Simulation summary

| Crystal | Space group | Theory | Remark | Result |
|---|---|---|---|---|
| MgGaN | P4/nmm, #129 | r²SCAN+SOC | The undoped crystal's own electrons and holes change the coefficient by 10 μV/K or more up to 10²¹ per cm³ at 300 K, up to 10²¹ at 600 K and up to 10²¹ at 900 K, and the second set's often at heavier doping and lower temperature too. Those values, of which some even have their sign reversed, hang on the overlap, and on giving electrons and holes the same relaxation time. r2SCAN can close a real gap | undoped conductivity over relaxation time (a, 300 K) 1100 ×10¹⁸ per Ω m s; undoped conductivity over relaxation time (a, 600 K) 1100 ×10¹⁸ per Ω m s; undoped conductivity over relaxation time (a, 900 K) 1100 ×10¹⁸ per Ω m s; undoped conductivity over relaxation time (c, 300 K) 12 ×10¹⁸ per Ω m s; undoped conductivity over relaxation time (c, 600 K) 12 ×10¹⁸ per Ω m s; undoped conductivity over relaxation time (c, 900 K) 12 ×10¹⁸ per Ω m s |
| BaYSe2F | P4/mmm | r²SCAN+SOC | - | undoped conductivity over relaxation time (a, 900 K) 3.1e-05 ×10¹⁸ per Ω m s; undoped conductivity over relaxation time (c, 900 K) 5.1e-06 ×10¹⁸ per Ω m s |
| MoP2 | Cmc2_1, #36 | HSE06+SOC | - | undoped conductivity over relaxation time (300 K) 62 ×10¹⁸ per Ω m s; undoped conductivity over relaxation time (600 K) 63 ×10¹⁸ per Ω m s; undoped conductivity over relaxation time (900 K) 66 ×10¹⁸ per Ω m s |
| InAlP2 | P-4m2 | r²SCAN+SOC | - | undoped conductivity over relaxation time (a, 900 K) 6.6e-05 ×10¹⁸ per Ω m s; undoped conductivity over relaxation time (c, 900 K) 8.1e-05 ×10¹⁸ per Ω m s |
| Ga4BiAs3 | Amm2 | r²SCAN+SOC | The undoped crystal's own electrons and holes change the coefficient by 10 μV/K or more up to 10¹⁹ per cm³ at 300 K, up to 10²⁰ at 600 K and up to 10²⁰ at 900 K, and the second set's often at heavier doping and lower temperature too. Those values, of which some even have their sign reversed, hang on the overlap, and on giving electrons and holes the same relaxation time. r2SCAN can close a real gap. HSE06 gives these bands a gap of 0.04 eV | undoped conductivity over relaxation time (c, 300 K) 1.5 ×10¹⁸ per Ω m s; undoped conductivity over relaxation time (c, 600 K) 4.0 ×10¹⁸ per Ω m s; undoped conductivity over relaxation time (c, 900 K) 7.3 ×10¹⁸ per Ω m s |
| gamma′-GaSe | - | r²SCAN+SOC | - | undoped conductivity over relaxation time (900 K) 0.0017 ×10¹⁸ per Ω m s |
| Cu2SiSeS2 | Imm2 | HSE06+SOC | - | undoped conductivity over relaxation time (a, 600 K) 0.00015 ×10¹⁸ per Ω m s; undoped conductivity over relaxation time (a, 900 K) 0.016 ×10¹⁸ per Ω m s; undoped conductivity over relaxation time (b, 600 K) 1.4e-05 ×10¹⁸ per Ω m s; undoped conductivity over relaxation time (b, 900 K) 0.0013 ×10¹⁸ per Ω m s; undoped conductivity over relaxation time (c, 600 K) 2.3e-05 ×10¹⁸ per Ω m s; undoped conductivity over relaxation time (c, 900 K) 0.0023 ×10¹⁸ per Ω m s |
| K2AgBi | Cmcm, #63 | HSE06+SOC | - | undoped conductivity over relaxation time (a, 600 K) 0.00011 ×10¹⁸ per Ω m s; undoped conductivity over relaxation time (a, 900 K) 0.0069 ×10¹⁸ per Ω m s; undoped conductivity over relaxation time (b, 600 K) 0.00022 ×10¹⁸ per Ω m s; undoped conductivity over relaxation time (b, 900 K) 0.013 ×10¹⁸ per Ω m s; undoped conductivity over relaxation time (c, 600 K) 0.00019 ×10¹⁸ per Ω m s; undoped conductivity over relaxation time (c, 900 K) 0.013 ×10¹⁸ per Ω m s |